First-principles data

AlAsO4 (P2/c); DFT (PBEsol); mean electron mass: 0.35 electron masses
barium tin sulfide BaSnS₂ (P2₁/c); hybrid DFT (HSE06); calculated least direct gap: 2.55 eV; calculated band gap with spin-orbit coupling: 2.36 eV; calculated least direct gap with spin-orbit coupling: 2.53 eV [expt.: band gap 2.4 eV (monoclinic)]
LaSbO4 (P21/c), interstitial O, in the growth that favours it most; r2SCAN with HSE06 band edges; formation energy with Fermi level at valence band top (charge +2): 0.06 eV; formation energy with Fermi level at valence band top (charge +1): 0.79 eV; formation energy with Fermi level at valence band top (charge 0): 1.98 eV; formation energy with Fermi level at valence band top (charge -1): 5.03 eV; formation energy with Fermi level at valence band top (charge -2): 7.55 eV
Ga4As3P (P-43m), electrons; r2SCAN with spin–orbit coupling; Seebeck coefficient at 600 K (doping 1e+18 per cm³): -356 μV/K; Seebeck coefficient at 600 K (doping 1e+19 per cm³): -232 μV/K; Seebeck coefficient at 600 K (doping 1e+20 per cm³): -161 μV/K
AgBiCr4O14 (I4), holes; r2SCAN with spin–orbit coupling (remark: The holes are so heavy that they may hop rather than move in bands, which the calculation assumes); highest power factor over relaxation time (300 K): 0.96 ×10¹⁰ W/(m K² s); highest power factor over relaxation time (600 K): 0.66 ×10¹⁰ W/(m K² s); highest power factor over relaxation time (900 K): 0.64 ×10¹⁰ W/(m K² s)
Rh3SnB (R-3m); DFT (r2SCAN); mean Bader charge (Rh): -0.31 e; mean Bader charge (Sn): 0.75 e; mean Bader charge (B): 0.19 e
Mg3IrCu (Cmcm); DFT (r2SCAN); states at the Fermi level: 0.34 per eV per atom
MgPd15In4 (P4/mmm); DFT (r2SCAN); mean Bader charge (Mg): 1.62 e; mean Bader charge (Pd): -0.34 e; mean Bader charge (In): 0.85 e
ScZrGa4 (Imm2); DFT (r2SCAN); quadrupole coupling size (Zr): 16.3 MHz; highest NQR line (Zr): 4.79 MHz
ordered Ge₀.₁₂₅Si₀.₈₇₅ (Pmm2); PBEsol on HSE06 bands with spin–orbit coupling (remark: doubtful); electron mobility at 300 K (mean over directions): 800.3 cm²/(V s); electron mobility at 300 K (along the stress): 868.2 cm²/(V s); electron mobility at 300 K (across the stress, on average): 766.4 cm²/(V s); hole mobility at 300 K (mean over directions): 796.1 cm²/(V s); hole mobility at 300 K (along the stress): 789.8 cm²/(V s); hole mobility at 300 K (across the stress, on average): 799.2 cm²/(V s)
ordered YSb₀.₂As₀.₈ (I4/m); r2SCAN+rVV10; field gradient Vzz (Sb): -2.85 ×10²¹ V/m²; field gradient's asymmetry (Sb): 0.00; quadrupole coupling size (Sb): 37.4 MHz; highest NQR line (Sb): 11.2 MHz; field gradient Vzz (As): -1.43 ×10²¹ V/m²; field gradient's asymmetry (As): 0.22
LaTiSbO₆ (P312); DFT (r2SCAN); highest polar longitudinal frequency: 714 cm-1
FePd₄Ni₄ intermetallic (I4/mmm), +3% biaxial strain parallel to (110); WC; calculated band gap: 0.00 eV
(110) Nb₂BN surface (Cmcm), Nb-terminated, with N, Nb and B beneath; DFT (r2SCAN); surface energy: 3.33 J/m²
BaSb (P-6m2); PET-OMAD-S (machine-learned potential); lowest optical phonon at the zone centre (negative if imaginary): 76.76 cm⁻¹
La2CeN3 (C2/c); DFT (r2SCAN); net moment: 0.00 μB per atom
SbAsSe₃ (Pnma), Se-on-Sb antisite; r2SCAN+rVV10 with HSE06 band edges; transition level above valence band (+1/-1): 0.42 eV; transition level below conduction band (+1/-1): 0.52 eV
VRhPd intermetallic (Cmcm); DFT (r2SCAN); mean spins with what they induce (V): 0.74 μB
La2RhGa2 (C2/m); DFT (r2SCAN); volume: 23.5 Å³ per atom
tetragonal Sr₃Ti₂O₇(001)/rhombohedral strontium cyanamide (011̄2) heterojunction; r2SCAN+rVV10 with HSE06 band edges; valence offset (film less substrate): -0.283 eV; conduction offset (film less substrate): -1.24 eV
magnesium zinc oxide Mg₅ZnO₆ (C2/m); hybrid DFT (HSE06); calculated least direct gap: 5.94 eV
lanthanum aluminum silicide LaAlSi₂ (P3̄m1), (112̄0) facet, 8.3 Å thick film; DFT (PBEsol); density of states within about 0.2 eV of the Fermi level: 0.411 states/eV per atom
Ruddlesden-Popper strontium orthotitanate (I4/mmm), N at the O position, 4c lattice site at (0, 0.5, 0) in reduced coordinates; r2SCAN with HSE06 band edges (remark: further charges may be stable); zero phonon line (electron capture at charge 0): 1.88 eV
ordered Mg₀.₄Zn₀.₆Se₀.₂S₀.₈ (I4̄m2), vacant Zn site, Wyck. 2a, frac. coords. 0 0 0, most defect-favoring growth limit; r2SCAN with HSE06 band edges (remark: further charges may be stable); formation energy with Fermi level in mid gap: 1.78 eV